DFT results

CaAg2Sn (P4/mmm, tetragonal) by vdW-DF3-opt2 => unit cell volume (4 atoms) 87.17 Å³
CoNi (Pm-3m, cubic) by GGA-PBEsol => unit cell volume 21.10 Å³, number of atoms in the cell 2
Ba2Au3Si (Pmm2, orthorhombic) by PET-OMAD-S (machine-learned potential) => unit cell volume 162.0 Å³, number of atoms in the cell 6, volume per atom 27.00 Å³
InGaSeTe (P63mc, hexagonal) by r2SCAN+D3(BJ) => unit cell volume 240.6 Å³, number of formula units Z 2
cotunnite-type stannous chloride by PET-OMat (a learned potential that was trained on PBE), at its own relaxed structure and not DFT's => unit cell volume 369.5 Å³, number of formula units Z 4
Ba2HgSb2 (Cmc21, orthorhombic) by PET-OMat-S (machine-learned potential) => unit cell volume 781.1 Å³, number of atoms in the cell 20
MnFeAl2 (I4/mmm, tetragonal) by r²SCAN => unit cell volume (8 atoms) 107.0 Å³
Li2SOH2 (Pmn21, orthorhombic) by AM05 (remark: doubtful: it relaxed to a cell whose proportions differ from the given one's by over 8%) => unit cell volume (12 atoms) 132.2 Å³
CoPtNi5 (R3m, rhombohedral) by PET-OMat-S (machine-learned potential) => unit cell volume (hexagonal axes, Z = 3) 246.3 Å³, volume per atom 11.73 Å³
B20 manganese monosilicide by PET-OMat-S (machine-learned potential) => unit cell volume (Z = 4) 92.44 Å³
VTaCTe2 (P3m1, trigonal) by HSE06+D3(BJ) => unit cell volume 84.67 Å³, number of formula units Z 1
Ge2AlTaO6 (R-3, rhombohedral) by rev-vdW-DF2 => unit cell volume (hexagonal axes, 60 atoms) 852.0 Å³
PbBi2S4 (R-3m, rhombohedral) by r2SCAN+rVV10+SOC => unit cell volume (hexagonal axes, 21 atoms) 546.6 Å³, volume per atom 26.03 Å³
SnGe4Te5 (I4/mmm) by MACE-MPA-0 (machine-learned potential) => unit cell volume 564.9 Å³, number of formula units Z 2
Bi2FeAlO6 (C2/m) by GGA-PBEsol => unit cell volume (20 atoms) 220.7 Å³, volume per atom 11.03 Å³
ilmenite TiFeO3 (R-3, rhombohedral) by GGA-PBEsol => unit cell volume (hexagonal axes, Z = 6) 302.4 Å³, volume per atom 10.08 Å³
Ga2AlP2As (P3m1, trigonal) by r²SCAN => unit cell volume 126.6 Å³, number of formula units Z 1
Li2TlAsI6 (R-3, rhombohedral) by MS-B86bl => unit cell volume (hexagonal axes) 1212 Å³, number of atoms in the cell 30
FeCo4Cu3 (Pmmm, orthorhombic) by PET-OMat-S (machine-learned potential) => unit cell volume (8 atoms) 90.78 Å³
CsRbPdSi2 (P3m1) by DFT-LDA => unit cell volume (Z = 1) 196.0 Å³, volume per atom 39.21 Å³
Ta2SiS (Amm2, orthorhombic) by GGA-PBE => unit cell volume (24 atoms) 402.1 Å³
Hf3NbN4 (R-3m, rhombohedral) by PET-OMat-S (machine-learned potential) => unit cell volume (hexagonal axes) 275.9 Å³, number of atoms in the cell 24
ordered Mo0.25W0.75O3 (P4, tetragonal) by MACE-MPA-0 (machine-learned potential) => unit cell volume 230.1 Å³, number of atoms in the cell 16, volume per atom 14.38 Å³
Mg3HgZn4S8 (P3m1, trigonal) by r²SCAN => unit cell volume 343.2 Å³, number of atoms in the cell 16, volume per atom 21.45 Å³
Rb2SnBr3I3 (Fmm2) by PET-OMAD-S (machine-learned potential) => unit cell volume 1365 Å³, number of atoms in the cell 36, volume per atom 37.92 Å³
In5GaSe4S2 (Cm, monoclinic) by PBE+D3(BJ) => unit cell volume (24 atoms) 660.5 Å³
Nb2Mo (Cmcm) by HSE => unit cell volume 203.0 Å³, number of atoms in the cell 12
Fe3Ni12Pt (P4/mmm, tetragonal) by r²SCAN => unit cell volume (Z = 1) 177.9 Å³
Ba2SnB6O6S6 (R-3, rhombohedral) by r²SCAN => unit cell volume (hexagonal axes, 63 atoms) 1286 Å³
InGaAs2O8 (Immm) by HISS => unit cell volume 240.4 Å³, number of atoms in the cell 24
HfNbCr4 (F-43m, cubic) by MACE-MPA-0 (machine-learned potential) => unit cell volume 349.5 Å³, number of formula units Z 4
Mg2Y3In (P-3m1, trigonal) by MS-PBEl => unit cell volume 163.8 Å³, number of formula units Z 1